Computed values

formula	symmetry	method	E_hull [meV per atom]	atomisation energy per atom [eV per atom]	crystallographic density Dx [g/cm3]	experiment
BaAl2O4	P6322	r²SCAN	0.0	6.26	4.06	BaAl2O4 (P63): density 3.99 g/cm³